Computed values

According to DD-RSH-CAM, Ca3BN3 (P4/mmm) has a calculated E_g^dir − E_g (DD-RSH-CAM) of 0.01 eV.